{"formula": "Ga-doped SnO2 glass (24 cation % Ga)", "xc": "r²SCAN+rVV10", "remark": "a learned potential made the glass", "electronic dielectric constant": 4.15, "static dielectric constant": 14.8}
{"formula": "indium-germanium-selenium glass (18 at.% In, 28 at.% Ge and 54 at.% Se)", "xc": "r²SCAN+rVV10", "remark": "a learned potential made the glass", "electronic dielectric constant": 11.4, "static dielectric constant": 22.9}
{"formula": "Zr-La-Si-Hf-O glass (cation ratio Zr:La:Si:Hf = 44:22:20:14)", "xc": "r²SCAN+rVV10", "remark": "a learned potential made the glass", "electronic dielectric constant": 4.03, "static dielectric constant": 18.8}
{"formula": "La-Ba-O glass (cation ratio La:Ba = 66:34)", "xc": "r²SCAN+rVV10", "remark": "a learned potential made the glass", "electronic dielectric constant": 4.01, "static dielectric constant": 23.7}
{"formula": "germanium-arsenic-tellurium glass (24 at.% Ge, 20 at.% As and 56 at.% Te)", "xc": "r²SCAN+rVV10", "remark": "a learned potential made the glass", "electronic dielectric constant": 15.6, "static dielectric constant": 24.0}
{"formula": "Hf-Zr-La-O glass (cation ratio Hf:Zr:La = 62:33:5)", "xc": "r²SCAN+rVV10", "remark": "a learned potential made the glass", "electronic dielectric constant": 4.56, "static dielectric constant": 23.2}
{"formula": "germanium-selenium-sulfur glass (8 at.% Ge, 61 at.% Se and 31 at.% S)", "xc": "r²SCAN+rVV10", "remark": "a learned potential made the glass", "electronic dielectric constant": 6.23, "static dielectric constant": 7.49}
{"formula": "Al-Ti-Te-O glass (cation ratio Al:Ti:Te = 35:7:58)", "xc": "r²SCAN+rVV10", "remark": "a learned potential made the glass", "electronic dielectric constant": 3.89, "static dielectric constant": 13.4}
{"formula": "amorphous Nb54Ta37Hf9 oxide", "xc": "r²SCAN+rVV10", "remark": "a learned potential made the glass", "electronic dielectric constant": 4.38, "static dielectric constant": 23.7}
{"formula": "Si-Ca-O glass (cation ratio Si:Ca = 60:40)", "xc": "r²SCAN+rVV10", "remark": "a learned potential made the glass", "electronic dielectric constant": 2.61, "static dielectric constant": 8.17}
{"formula": "Si-Ca-Y-O glass (cation ratio Si:Ca:Y = 56:32:12)", "xc": "r²SCAN+rVV10", "remark": "a learned potential made the glass", "electronic dielectric constant": 2.73, "static dielectric constant": 9.86}
{"formula": "Si-Al-O glass (cation ratio Si:Al = 71:29)", "xc": "r²SCAN+rVV10", "remark": "a learned potential made the glass", "electronic dielectric constant": 2.25, "static dielectric constant": 4.60}